V-Co compound V2Co (space group I4/mcm); HSEsol; calculated band gap 0.00 eV
cesium tantalum sulfide Cs4Ta2S11 (space group Pca2_1); HSE; calculated band gap 2.65 eV
barium gallium antimonide Ba3GaSb (space group C2/m); r2SCAN+rVV10; calculated band gap 0.00 eV
Y-Sc-Ag compound YScAg4 (space group P4/mmm); HSE; calculated band gap 0.00 eV
Ru-Pt compound RuPt3 (space group P4/nmm), at p = 2.5 GPa; revTPSS; calculated band gap 0.00 eV
SZO (space group Pnma); HISS; calculated band gap 6.15 eV
Bi2Sb2S3 (space group R-3m); r2SCAN+rVV10; calculated band gap 0.00 eV
tungsten iron ruthenium silicide W7Fe8RuSi8 (space group F-43m); HSE; calculated band gap 0.08 eV
Hf2ReN5 (space group Pnnm); r2SCAN+rVV10; calculated band gap 2.13 eV
lithium barium tantalum nitride Li3Ba2TaN4 (space group C2/c); HSE; calculated band gap 3.41 eV
Cs-Na-Bi compound CsNa2Bi (space group R3m); r2SCAN+D3(BJ); calculated band gap 0.21 eV
C15H18N2O4S (space group P-1); r2SCAN+rVV10; calculated band gap 3.06 eV